GeSi<sub>2</sub>As<sub>3</sub> (space group C2/m, monoclinic); r2SCAN+rVV10; single-crystal elastic constant C46: 16.5 GPa
Al<sub>2</sub>Ag<sub>3</sub>La (space group P6/mmm, hexagonal); PBEsol; DOS near E<sub>F</sub> (about ±0.4 eV): 0.569 states/eV per atom
CuLuSrS<sub>3</sub> (space group Cmcm, orthorhombic); r2SCAN with spin–orbit coupling; Seebeck coefficient S of the undoped material at 900 K: -392 μV K⁻¹
film of cubic GaP (100) on scheelite-type CaZnF<sub>4</sub> (001); r2SCAN+rVV10; work of separation (WoS): 0.953 J m⁻²; shortest film–substrate distance: 2.09 Å; potential step due to the interface dipole: 1.17 eV
YLiFr<sub>2</sub>Br<sub>6</sub> (space group Fm-3m, cubic); r2SCAN+rVV10 shifted to the HSE06 gap; photon energy at which the direct absorption coefficient reaches 10 μm⁻¹: 5.63 eV; direct optical absorption coefficient α at λ = 589 nm: 0.00 per μm; ideal solar cell efficiency for a 0.5 μm thick absorber with direct absorption only: 0.0 %
BiCu7O12 (space group Im-3); r2SCAN; electron density-of-states effective mass: 8.9 mₑ; effective density of states in the conduction band at 300 K: 6.6e+20 cm⁻³; energy of the next same-spin conduction band above the lowest conduction band: 0.00 eV; effective mass of a hole (m*<sub>h</sub>): 1.2 mₑ; m*<sub>DOS</sub>,h: 2.9 mₑ; valence band effective density of states N<sub>v</sub> at 300 K: 1.2e+20 cm⁻³
ZnHg<sub>2</sub>CdS<sub>4</sub> (space group P3m1, trigonal), bismuth-on-cadmium substitution, 1/4 substitution; r2SCAN+rVV10; substitution energy E<sub>sub</sub>: 2.52 eV
amorphous WO3, Nb on W's site, mean over sites, Fermi level at the valence band's top, against bcc Nb and bcc W; r2SCAN (remark: the same calculation in HSE06 failed its lab check; a learned potential made the glass); defect formation energy (q = 0): 0.27 eV; defect formation energy (q = -1): 0.76 eV; defect formation energy (q = -2): 3.45 eV; defect formation energy (q = -3): 6.34 eV
Ga<sub>3</sub>In<sub>3</sub>Y<sub>2</sub> (space group Pmmm, orthorhombic); r2SCAN; electric field gradient (EFG) V<sub>zz</sub> at yttrium nuclei: -1.28 ×10²¹ V/m²; quadrupole asymmetry parameter for yttrium: 0.80
Co<sub>2</sub>NbZr (space group P2<sub>1</sub>/m, monoclinic); r2SCAN; mean atomic volume: 15.3 Å³/atom
PrBO<sub>3</sub> (space group Pnma, orthorhombic), missing boron atom; r2SCAN with HSE06 band edges (remark: 4f levels left out); (2-/3-) triple acceptor level above the valence band: 2.94 eV; (2-/3-) triple acceptor level below the conduction band: 3.40 eV
MnGeO<sub>4</sub> (space group Pmmm, orthorhombic); Boltzmann equation in r2SCAN; Wigner coherence term as a fraction of the total lattice thermal conductivity at 300 K (r2SCAN, Boltzmann transport): 1.16 %; ⟨Γ/ω⟩ (phonon BTE, r2SCAN, 300 K): 0.78 %
HfGe<sub>2</sub>O<sub>6</sub> (space group C2/c, monoclinic); r2SCAN; hafnium phonon band centre: 164 cm^-1; germanium phonon band centre: 305 cm^-1; oxygen phonon band centre: 478 cm^-1
CsTl(SO4)2 (space group P-3); r2SCAN; vibrational free energy F<sub>vib</sub> at T = 50 K: 82 meV atom⁻¹; vibrational free energy F<sub>vib</sub> at T = 100 K: 79 meV atom⁻¹; vibrational free energy F<sub>vib</sub> at T = 200 K: 64 meV atom⁻¹; vibrational free energy F<sub>vib</sub> at T = 298 K: 43 meV atom⁻¹; vibrational free energy F<sub>vib</sub> at T = 600 K: -56 meV atom⁻¹; vibrational free energy F<sub>vib</sub> at T = 1000 K: -238 meV atom⁻¹
NbHfSrLiO<sub>6</sub> (space group F-43m, cubic); WC; ΔE<sub>f</sub>: -3.13 eV atom⁻¹
RuNiLaP<sub>2</sub> (space group I-4m2, tetragonal); r2SCAN, with independent particles; imaginary part of the film's refractive index at 248 nm: 1.96; film n at 248 nm: 2.25